DFT results

DFT-PBEsol predicts that hexagonal Zn₃La [P6₃/mmc, no. 194] has a unit cell volume of 162.6 Å³ and a number of atoms in the cell of 8. PET-OMat-S (machine-learned potential) gives hexagonal Ni₂CoRu [P6̄m2, no. 187] a cell volume (4 atoms) of 47.04 Å³. OFR2 gives orthorhombic nickel disulfide (NiS₂) [Pnnm, no. 58] a unit cell volume (6 atoms) of 88.01 Å³. DFT-PBE predicts that cubic AlSc [Fd3̄m, no. 227] has a unit cell volume (16 atoms) of 313.0 Å³ and a volume per atom of 19.56 Å³. DFT-HSE06 gives hexagonal BaTiO3 [P63/mmc] a volume of the unit cell of 392.4 Å³ and a number of formula units Z of 6. DFT-r2SCAN gives monoclinic RhRuTa₂ [C2/m, no. 12] a conventional cell volume of 253.3 Å³, a number of formula units Z of 4 and a volume per atom of 15.83 Å³. RPBE gives trigonal AlGaAs₂ [P3m1, no. 156] a cell volume of 97.57 Å³ and a number of formula units Z of 1. DFT-r2SCAN predicts that hexagonal ZnCu₃Mg₂ [P6₃/mmc, no. 194] has a conventional cell volume of 172.7 Å³, a number of atoms in the cell of 12 and a volume per atom of 14.39 Å³. DFT-r2SCAN predicts that tetragonal Cu₂HoSi₂ [I4/mmm, no. 139] has a unit-cell volume (10 atoms) of 153.8 Å³. vdW-DF-C09 predicts that orthorhombic Zn₂CdCaO₄ [Amm2, no. 38] has a unit cell volume (16 atoms) of 233.6 Å³. DFT-r2SCAN gives tetragonal CuAg₂W [I4/mmm, no. 139] a unit cell volume (8 atoms) of 122.6 Å³. PET-OMat-S (machine-learned potential) gives CuAg6Sb2 [P-62m] a volume of the conventional unit cell of 181.2 Å³ and a number of formula units Z of 1. DFT-r2SCAN gives monoclinic V₃TeCl₄ [Cm, no. 8] a cell volume V of 372.6 Å³, a number of atoms in the cell of 16 and a volume per atom of 23.29 Å³. DFT (LDA) predicts that orthorhombic CoFePd₂ [Imm2, no. 44] has a volume of the conventional unit cell (8 atoms) of 101.2 Å³ and a volume per atom of 12.64 Å³. PET-OMAD-S (machine-learned potential) gives monoclinic Pb₃Sn₃STe₅ [Cm, no. 8] a unit cell volume (Z = 2) of 740.9 Å³. DFT-PBEsol gives trigonal MgCa₂Te₃ [P3̄m1, no. 164] a unit-cell volume of 175.8 Å³, a number of formula units Z of 1 and a volume per atom of 29.30 Å³.